According to r²SCAN, CoRh2Zn (Pmc2_1) (remark: the magnetic order is undecided) has a magnetic moment of 0.00 μB per formula unit. At the PBE+U level, Cr2Fe3O8 (Cmce) (remark: another spin order may be lower) shows a magnetic moment of 10.00 μB per formula unit. According to r²SCAN, PdSn (Pm-3m) has a magnetic moment of 0.00 μB per formula unit. At the r²SCAN level, ZrTlGeTe (P4/nmm) shows a magnetic moment of 0.00 μB per formula unit. According to r2SCAN+rVV10, L12 FePd3 has a magnetic moment of 4.46 μB per formula unit. According to r2SCAN+rVV10, RbTl2F3 (I4/mmm) has a magnetic moment of 0.00 μB per formula unit. According to r²SCAN, Ti9In3O2 (C2) has a magnetic moment of 0.00 μB per formula unit. According to LDA, CoNi2Fe3 (C2/m) (remark: another spin order may be lower) has a magnetic moment of 9.30 μB per formula unit. According to r2SCAN+U, 2H delafossite AgCoO2 has a magnetic moment of 0.00 μB per formula unit. According to r²SCAN, LaReC2 (Pnma) has a magnetic moment of 0.00 μB per formula unit. At the r2SCAN+D4 level, Pb2MnO4 (P-42_1c) (remark: in its own antiferromagnetic order) shows a magnetic moment of 0.00 μB per formula unit. According to r²SCAN, La2FeN3 (Immm) has a magnetic moment of 0.00 μB per formula unit.